Simulation summary

With r2SCAN+rVV10, we obtain for cubic Ag3TaTe4 (space group P-43m, #215) (300 K) a cubic anharmonicity of the forces at classical thermal amplitudes as a percentage of the harmonic term of 21, a Γ_4ph as a percentage of Γ_total for heat-carrying phonons of 28 and a percentage of κ_lat carried by phonon coherences of 2.
Calculations on rhombohedral Sr3ZnPtO6 (space group R-3c, #167) (300 K) with r²SCAN yield a cubic anharmonicity of the forces at classical thermal amplitudes as a percentage of the harmonic term of 15, a Γ_4ph as a percentage of Γ_total for heat-carrying phonons of 14 and a percentage of κ_lat carried by phonon coherences of 26.